Computed values

- Ba₃Zn₇O₁₀ (Cmc2₁): r2SCAN meta-GGA shear modulus G 37 GPa, modulus of elasticity 99 GPa